PET-OMat-S (machine-learned potential) predicts that GeSi2C2Sn [P3m1] has a unit cell volume (12 atoms) of 189.4 Å³. r2SCAN+rVV10 gives PbThF8 [P21212] a unit cell volume of 250.4 Å³ and a number of formula units Z of 2.